DFT results

When a (10-10)-oriented surface of Zr2InN MAX phase is calculated with r²SCAN (remark: on (10−10), with the saddle 0.43 eV below the gas), the energy barrier for dissociating gaseous H2O on the surface (r²SCAN) is 0.00 eV.

When a (10-10)-oriented surface of Cu3Ga (space group #194) is calculated with r²SCAN (remark: on (10−10), O next to Ga, H to Cu), the energy barrier for dissociating gaseous H2O on the surface (r²SCAN) is 0.80 eV, the r2SCAN H2O* dissociation barrier is 1.15 eV and the E_TS for H2O dissociation in r2SCAN is 0.8 eV.